[r2SCAN meta-GGA] Li3HoSb2 (01-11) surface (P-3m1), Li termination above Sb: work function = 3.78 eV
[DFT (PBEsol)] YCuGa2Al4 (P4/mmm): lowest optical phonon at the zone centre (negative if imaginary) = 58.51 cm⁻¹, resistivity from phonons at 300 K (in the basal plane) = 27.39 μΩ cm, resistivity from phonons at 300 K (along c) = 37.88 μΩ cm, electron-phonon coupling constant λ = 0.534, electrons' mean free path at 300 K = 7.309 nm
[r2SCAN meta-GGA] TiTa2AlC2 (P6_3/mmc): density = 9.876 g/cm³, mean distance to the nearest neighbour = 2.273 Å, lattice constant a = 3.082 Å, lattice constant c = 18.84 Å, mean distance from the Ta site to its 3 nearest neighbours = 2.149 Å
[r2SCAN+rVV10] Tl9GdTe6 (I4/m): elastic constant (C11) = 53.6 GPa, elastic constant (C12) = 21.1 GPa, elastic constant (C13) = 20.4 GPa, elastic constant (C33) = 44.2 GPa, elastic constant (C44) = 17.2 GPa, elastic constant (C66) = 16.1 GPa
[DFT (PBEsol)] MgPbSe2 (P-3m1): lowest optical phonon at the zone centre (negative if imaginary) = 59.01 cm⁻¹
[r2SCAN+rVV10] Ba4As (Fdd2): states at the Fermi level = 0.15 per eV per atom
[r2SCAN meta-GGA] Y3RhPt2Sn3 (P-62m): nearest neighbours (Rh–Sn) = 2.74 Å, nearest neighbours (Pt–Sn) = 2.85 Å, nearest neighbours (Y–Pt) = 3.01 Å
[r2SCAN with HSE06 band edges] MoO3 (P63/m), interstitial Cu, in equilibrium with the phases into which the crystal would decompose (remark: further charges may be stable): formation energy with Fermi level at valence band top (charge +3) = -2.99 eV, formation energy with Fermi level at valence band top (charge +2) = -2.77 eV, formation energy with Fermi level at valence band top (charge +1) = -1.35 eV, formation energy with Fermi level at valence band top (charge 0) = 2.02 eV
[DFT (PBEsol)] ScCu2TaO6 (R3) (remark: doubtful): formation energy = -2.06 eV per atom
[r2SCAN meta-GGA] Pd4SnSi (Pnma): mean Bader basin volume (Pd) = 16.8 Å³, mean Bader basin volume (Sn) = 16.8 Å³, mean Bader basin volume (Si) = 10.2 Å³
[r2SCAN with spin–orbit coupling] La12MgCo6 (Im-3): magnetic anisotropy constant = 0.16 MJ/m³, magnetic anisotropy energy = 0.088 meV per magnetic atom
[MEAM (force field)] MnCo (Pmma): volume = 11.4 Å³ per atom
[r2SCAN, with independent particles] CsNa2BN2 (I4/mmm), gap: own, wavelength: 450, height: 90: highest principal refractive index at 450 nm = 2.17
[r2SCAN meta-GGA] Zr10In3Sb3 (P-62m): electrons per atom (filled shells, Zr 4d) = 3.1, band centre from the Fermi level (filled shells, Zr 4d) = -1.70 eV, electrons per atom (filled shells, In 5s) = 1.1, band centre from the Fermi level (filled shells, In 5s) = -6.06 eV, electrons per atom (filled shells, In 5p) = 2.5, band centre from the Fermi level (filled shells, In 5p) = -2.10 eV
[r2SCAN meta-GGA] Y2Zn3In3 (Pmmm): resistivity times mean free path along worst axis = 16.8 ×10⁻¹⁶ Ω m²
[r2SCAN+rVV10] meridianiite (MgSO4·11H2O): hole mass (at 6° from a) = 33 m_e
[DFT-LDA] Cu2CdCl4 (P-42m): volume = 21.2 Å³ per atom
[r2SCAN+U] Rb3K3PuBr8 (R-3m): net magnetic moment = 0.40 μB per atom
[r2SCAN+U+rVV10] BaCo2Cl6 (C2/c): field gradient Vzz (Ba) = -7.55 ×10²¹ V/m², field gradient's asymmetry (Ba) = 0.73, quadrupole coupling size (Ba) = 43.1 MHz, highest NQR line (Ba) = 23.4 MHz, field gradient Vzz (Co) = 4.09 ×10²¹ V/m², field gradient's asymmetry (Co) = 0.41
[r2SCAN meta-GGA] trirutile Al2TeO6, temperature: 300, grain: 20: lattice thermal conductivity along c at 300 K by the Boltzmann equation in r2SCAN = 35.70 W/(m K)
[r2SCAN+U] Rb2K4Co2O5 (P4_2/mnm): shear modulus = 10.0 GPa, Young's modulus = 27.6 GPa, Poisson ratio = 0.39, density = 3.32 g/cm³, hydrostatic bulk modulus = 40.5 GPa, universal anisotropy index = 4.8
[r2SCAN meta-GGA] SrCaO2 (R-3m): density = 4.30 g/cm³, energy above competing phases = 28 meV/atom, cohesive energy = 5.46 eV/atom
[vdW-DF3-opt2] MgCd4Se4S (P1): energy of mixing from MgCd4S5 and MgCd4Se5 in the I-4 structure = 0.568 meV/atom
[r2SCAN meta-GGA] Sc5HfAs6 (C2/m): bulk modulus = 99 GPa